Crystal  Space group  System  Functional  Remark  Enthalpy relative to the Pnma phase [meV atom⁻¹]
CS2 (carbon disulphide)  Pna2_1  at 1.5 GPa  PBEsol+D3(BJ)  doubtful: it includes the strain energy of another functional's geometry  5.95